Al$_{3}$Cu$_{2}$ in P$\bar{3}$m1, under biaxial strain of +1% in the (0001) plane / PET-MAD-S 1.6 (machine-learned potential) / mean atomic volume: 15 Å³ per atom